First-principles data

1. Cd2SrP2 [P-3m1], for T = 300 K: DFT (r2SCAN) median MFP of heat-carrying phonons 49 nm, κ-weighted median phonon speed 2.3 km s⁻¹, median relaxation time of heat-carrying phonons 19 ps